Computed values

SrRe₃OsSi₂ (space group #38); Meep, on r2SCAN; contrast of the mask's dense lines: 93.0 %; mask's difference in best focus between two pitches: 7.9 nm